Simulation summary

Crystal; Space group; Case; Functional; Result
tetrapalladium sulfide; P-42_1c; +2.4% uniaxial strain along [100]; PET-OMat-S (machine-learned potential); lowest optical phonon frequency at Γ (imaginary shown as negative) 44.69 1/cm
CsCo2P6O18; C2/m; -; r2SCAN+U; "average QTAIM charge of Cs 0.94 e; average QTAIM charge of Co 1.73 e; average QTAIM charge of P 3.89 e; average QTAIM charge of O -1.54 e"
C17H14CuN5S; P-1; -; r2SCAN+rVV10; "avg. Bader vol. (Cu) 14.1 Å^3; avg. Bader vol. (C) 10.0 Å^3; avg. Bader vol. (N) 13.9 Å^3; avg. Bader vol. (H) 6.5 Å^3; avg. Bader vol. (S) 28.9 Å^3"
Rb2BiSbO4; C2; +3% uniaxial strain along [100]; PBEsol; ε(0) 11